Q: What does PBEsol give for Hg4SSe2Te in P3m1?
A: The conventional cell volume (8 atoms) is 234.5 Å³ and the volume per atom is 29.32 Å³.

Task: estimate the r2SCAN result for RhPd$_7$ in Fm$\bar{3}$m.
Answer: conventional cell volume 476.5 Å³ and number of formula units Z 4

Task: estimate the GFN1-xTB (tight binding) result for MoSSe in P$\bar{6}$m2 (remark: doubtful: it relaxed to a cell whose proportions differ from the given one's by over 8%).
Answer: conventional cell volume 227.8 Å³, number of atoms in the cell 12 and volume per atom 18.99 Å³

Task: estimate the HSE06 result for MnGaSi in I4/mmm.
Answer: conventional cell volume 157.5 Å³ and number of formula units Z 4